RuCd3Hg8Te12 [P1], (1 0 1)-oriented surface; r²SCAN+rVV10; surface energy 0.34 J/m²
Al3CuNi2 [P4/mmm], (1 1 0)-oriented surface, 8.2 Å film; SevenNet-l3i5 (machine-learned potential); surface energy 1.44 J/m²